Calculated properties

AuSn4Sb (R-3m)
functional: r2SCAN+D3(BJ)-ATM
atomic volume: 27.6 Å3/atom

trigonal BaTaVO₆ (P3)
functional: r2SCAN meta-GGA
Vzz(Ba): -7.12 ×10²¹ V/m²
Ba quadrupolar asymmetry parameter ηQ: 0.00
magnitude of the Ba quadrupole coupling constant: 40.6 MHz
highest-frequency Ba NQR line: 20.3 MHz
Vzz(Ta): 12.6 ×10²¹ V/m²
Ta quadrupolar asymmetry parameter ηQ: 0.00

tetragonal CaFe₂Al₂B (P4/mmm)
functional: r2SCAN meta-GGA
free-carrier plasma energy without interband screening: 2.81 eV
energy of the lowest-lying plasmon: 15.47 eV
solar absorptivity of the opaque material: 51 %
light transmittance τv of a 10 nm layer: 34 %
avg. Im ε_inter for λ from 800 to 2500 nm: 26

Cs2La2CeSe6 (C2/m)
functional: r2SCAN+SOC
valence-band spin splitting: 0.00 meV
valence-band spin-splitting coefficient α: 0.00 eV Å
spin-orbit-induced spin splitting in the conduction band: 0.00 meV
spin-splitting coefficient α for conduction electrons: 0.00 eV Å

tetragonal Sr₂Pt₄Ga₃Sb (P4̄m2)
functional: SOGGA
electronic density of states near the Fermi level (within about 0.4 eV): 0.426 states/eV per atom

tetragonal BaSc₂Sn₂O (P4/mmm)
functional: r2SCAN meta-GGA
average Bader charge of Ba: 1.26 e
average Bader charge of Sc: 1.60 e
average Bader charge of Sn: -1.50 e
average Bader charge of O: -1.47 e

trigonal NpAlGa (P3m1)
functional: HSE06 hybrid DFT
net magnetic moment μ: 1.36 μB per atom

rhombohedral HfSiC₂ (R3m), +1.5% uniaxial strain along [0001]
functional: WC
calculated direct band gap: 0.874 eV

orthorhombic Ti₂MnVPt₄ (Cmmm)
functional: DFT (PBEsol)
remark: doubtful
minimum optical phonon frequency ω_min at the Γ point (imaginary modes negative): 96.88 1/cm

Pm-3m CsAu(110) on I-42d AgAlS2(101)
functional: r2SCAN+rVV10
ideal work of separation: 0.80 J m-2
shortest nearest-neighbor distance across the interface: 2.43 Å
interface dipole: -3.23 eV

orthorhombic BaSi₆N₈ (Imm2), N-site vacancy (V_N), site 4c at 0.22 0 0.54, in the growth that favours it most
functional: r2SCAN with HSE06 band edges
defect formation energy ΔHD,q (q = +2, EF = EV): -1.06 eV
defect formation energy ΔHD,q (q = +1, EF = EV): -0.91 eV
defect formation energy ΔHD,q (q = 0, EF = EV): 2.44 eV
defect formation energy ΔHD,q (q = -1, EF = EV): 6.18 eV
defect formation energy ΔHD,q (q = -2, EF = EV): 10.42 eV
defect formation energy ΔHD,q (q = -3, EF = EV): 15.10 eV

karrooite (MgTi₂O₅) (Cmcm), Ti 2p photoelectron line, reference: titanium, in space group 194
functional: r2SCAN meta-GGA
binding energy EB (E_VBM = 0): 455.15 eV
shift in binding energy: 1.35 eV
core-level shift in the initial-state approximation: -0.61 eV
core-level shift due to final-state effects: 1.97 eV

Pa-3 PdSb2(110) on I-42d AgInS2(101)
functional: r2SCAN+rVV10
shortest nearest-neighbor distance across the interface: 2.37 Å
interface dipole: -0.80 eV

tetragonal Sc₂MgCo₂ (P4/m)
functional: r2SCAN meta-GGA
average Bader charge of Sc: 1.40 e
average Bader charge of Mg: 1.28 e
average Bader charge of Co: -2.04 e

monoclinic Cu₂MgSiSe₂Te₂ (C2)
functional: HISS+SOC
average electron effective mass: 0.18 m₀

cubic TiNiCuAl (F4̄3m), at 8 GPa
functional: HSE06 hybrid DFT
atomic volume: 12.4 Å3/atom

orthorhombic BPS₄ (I222), Ge substitutional on B (Ge_B), in the growth that favours it most
functional: r2SCAN+rVV10 with HSE06 band edges
ΔHf (EF = E_VBM + Eg/2): 1.35 eV

CdH10C8O12 (P-1), electrons
functional: HSE06+SOC
absolute Seebeck coefficient S(T = 900 K) at doping level N = 1e+18 cm⁻³: -743 μV K⁻¹
absolute Seebeck coefficient S(T = 900 K) at doping level N = 1e+19 cm⁻³: -544 μV K⁻¹
absolute Seebeck coefficient S(T = 900 K) at doping level N = 1e+20 cm⁻³: -345 μV K⁻¹
absolute Seebeck coefficient S(T = 900 K) at doping level N = 1e+21 cm⁻³: -136 μV K⁻¹

monoclinic Na₃Cr₂PuS₆ (C2/m)
functional: r2SCAN meta-GGA
net magnetic moment μ: 0.92 μB per atom

monoclinic K₄CuAgAs₂ (C2/m)
functional: r2SCAN+rVV10
phonon free energy at 50 K: 20 meV atom⁻¹
phonon free energy at 100 K: 14 meV atom⁻¹
phonon free energy at 200 K: -14 meV atom⁻¹
phonon free energy at 298 K: -53 meV atom⁻¹
phonon free energy at 600 K: -216 meV atom⁻¹
phonon free energy at 1000 K: -493 meV atom⁻¹

hexagonal Zr₆MnTe₂ (P6̄2m)
functional: r2SCAN meta-GGA
magnitude of ms(Mn) with SOC: 2.79 Bohr magnetons
total spin magnetization with SOC: 2.61 μB per formula unit

rhombohedral KBiZn₂Cl₈ (R3̄)
functional: r2SCAN shifted to the HSE06 gap+SOC
n∞: 1.90
electronic part of the relative permittivity (εel): 3.62
589 nm refractive index: 1.97
optical anisotropy Δn in the long-wavelength limit: 0.013
birefringence value (Δn) at λ = 589 nm: 0.016
Abbe's number: 17

orthorhombic Ni₂Ge
functional: r2SCAN meta-GGA
u_rms(Ni) along a at 298 K: 0.091 Å
rms displacement of Ni along the b axis at 298 K: 0.083 Å
rms displacement of Ni along c at 298 K: 0.083 Å
u_rms(Ge) along a at 298 K: 0.094 Å
rms displacement of Ge along the b axis at 298 K: 0.071 Å
rms displacement of Ge along c at 298 K: 0.076 Å

ErGa₃/InAlP₂(110) Schottky contact
functional: r2SCAN with HSE06 band edges
remark: this method failed its lab check; 4f levels left out
electron injection barrier: 0.98 eV
hole injection barrier: 1.25 eV